DFT results

Q: What does DFT (r2SCAN) give for CaCu2Al2 (I4/mmm)?
A: The average Bader volume of Ca is 14.2 Å³, the average Bader volume of Cu is 23.1 Å³ and the average Bader volume of Al is 15.4 Å³.

Q: What does DFT (r2SCAN) give for TaV2Al (P4/mmm)?
A: The modulus of rigidity is 94.2 GPa, the elastic modulus is 233 GPa, the lateral contraction ratio ν is 0.23, the ρ_calc is 8.31 g/cm³, the bulk modulus under hydrostatic loading is 146 GPa and the universal anisotropy index A^U is 0.69.

Q: What does DFT (r2SCAN) give for Hf6CO (C2/m)?
A: The density of states at the Fermi level is 0.52 per eV per atom.

Q: What does r²SCAN+rVV10 give for C12H14Cl2N2 (Pnnm)?
A: The theoretical band gap is 2.10 eV.

Q: What does PBEsol+DMFT give for Zr3TiCo4Ge4 (Pm) (+2.4% axial strain along [100] at fixed cross-section)?
A: The maximum PM-phase persistent d-shell moment is 0.226 μB, the largest unscreened (instantaneous) d-shell local moment is 1.619 μB and the quasiparticle mass enhancement is 1.307.

Task: estimate the DFT (LDA) result for GaAlAsSb (Pmm2) (-0.8% biaxial strain parallel to (001)).
Answer: strain energy E_s 1.083 meV per atom and ⟨σ_∥⟩ (tension positive) -0.819 GPa

Task: estimate the a fit to the RPA's screening (on r²SCAN's bands) result for AgCd2GaSe4 (I-42m).
Answer: range-separation parameter of the model dielectric function 1.19 Å⁻¹

Q: What does SG4 give for the (110) surface of Hf2TiNi (P4/mmm) (8.8 Å thick film)?
A: The density of states N(E) averaged over approximately E_F ± 0.2 eV is 1.277 states/eV per atom.

Q: What does DFT (r2SCAN) give for Na2NpO2F4 (C2/m)?
A: The first-neighbor distance r(Np–O) is 1.79 Å, the first-neighbor distance r(Np–F) is 2.20 Å and the first-neighbor distance r(Na–O) is 2.35 Å.

Q: What does DFT (r2SCAN) give for the (010) surface of NaLaTa2O7 (Imma)?
A: The surface energy σ is 1.20 J/m^2.

Q: What does DFT (r2SCAN) give for CdTe(110) with a NiSi2 overlayer?
A: The interfacial energy σ is 1.02 J/m^2.

Q: What does HSE06 with spin–orbit coupling give for n-type carriers in Th2Re2Si2C (C2/m)?
A: The thermopower at room temperature for a doping level of 1e+18 cm⁻³ is -16 μV/K, the thermopower at room temperature for a doping level of 1e+19 cm⁻³ is -16 μV/K, the thermopower at room temperature for a doping level of 1e+20 cm⁻³ is -20 μV/K and the thermopower at room temperature for a doping level of 1e+21 cm⁻³ is -25 μV/K.

Q: What does WC give for LuCuNiGe2 (I-4m2) (remark: doubtful: it includes the strain energy of another functional's geometry)?
A: The formation energy per atom is -0.57 eV per atom.

Q: What does r²SCAN+rVV10 give for Sr3Ge2P4 (P21/c) (temperature: 600 K)?
A: The κ_lat (a axis) is 2.2 W/(m·K), the κ_L,b is 2.1 W/(m·K) and the lattice thermal conductivity along the c axis is 2.6 W/(m·K).

Q: What does DFT (r2SCAN) give for Zn2N (P-3m1)?
A: The formation energy per atom is 0.01 eV per atom.

Q: What does DFT (r2SCAN) give for ScPd4Al3 (R-3m)?
A: The formation energy per atom is -0.92 eV per atom.

Q: What does DFT (PBEsol) give for Li2NbVS4 (P-6m2) (remark: doubtful; without LO-TO splitting)?
A: The highest Γ-point phonon frequency is 460 cm-1.

Q: What does r²SCAN with spin–orbit coupling give for Au2AsP2 (C2/m) (remark: The undoped crystal's own electrons and holes change the coefficient by 10 μV/K or more up to 10²⁰ per cm³ at 300 K, up to 10²⁰ at 600 K and up to 10²⁰ at 900 K, and the second set's often at heavier doping and lower temperature too. Those values, of which some even have their sign reversed, hang on the overlap, and on giving electrons and holes the same relaxation time. r2SCAN can close a real gap. HSE06 gives these bands no gap)?
A: The relaxation-time-normalized electrical conductivity of the undoped crystal along its most conductive axis at room temperature is 22 ×10¹⁸ per Ω m s, the relaxation-time-normalized electrical conductivity of the undoped crystal along its most conductive axis at 600 K is 26 ×10¹⁸ per Ω m s, the relaxation-time-normalized electrical conductivity of the undoped crystal along its most conductive axis at 900 K is 33 ×10¹⁸ per Ω m s, the σ_2/τ (undoped, 300 K) is 5.0 ×10¹⁸ per Ω m s, the σ_2/τ (undoped, 600 K) is 6.3 ×10¹⁸ per Ω m s and the σ_2/τ (undoped, 900 K) is 8.8 ×10¹⁸ per Ω m s.

Q: What does DFT (r2SCAN) give for LaInTeO6 (P-31c) (temperature: 300 K)?
A: The wavenumber below which modes carry 50% of the heat in a polycrystal with 100 nm grains is 66 cm-1 and the wavenumber below which modes carry 90% of the heat in a polycrystal with 100 nm grains is 231 cm-1.

Task: estimate the r²SCAN+U result for FeV(PO4)2(OH)2 (P-1).
Answer: T_MFA 32 K, Θ_CW -34 K, magnon energy bandwidth 3.4 meV, maximum magnon velocity 3.1 km/s and spin-wave velocity along the slowest direction 0.38 km/s

Q: What does DFT (r2SCAN) give for Y4PdBi (P21/m)?
A: The EFG tensor eigenvalue V_zz for Pd is 15.9 ×10²¹ V/m², the EFG asymmetry parameter η at the Pd site is 0.78, the absolute value of eQV_zz/h at the palladium nucleus is 253 MHz, the frequency of the uppermost Pd NQR line is 69.4 MHz, the EFG tensor eigenvalue V_zz for Bi is -20.5 ×10²¹ V/m² and the EFG asymmetry parameter η at the Bi site is 0.01.

Q: What does DFT (r2SCAN) give for Fe6NiPt (Cmmm)?
A: The DOS at the Fermi level (SOC included) is 0.56 per eV per atom and the atomisation energy per atom including spin-orbit effects is 4.77 eV per atom.

Task: estimate the r²SCAN+rVV10 result for SrBiSe2F (P4/nmm).
Answer: formation energy per atom -1.98 eV per atom

Q: What does DFT (r2SCAN) give for Zr3N2S (P63/mmc)?
A: The V/N is 13.8 Å³/atom.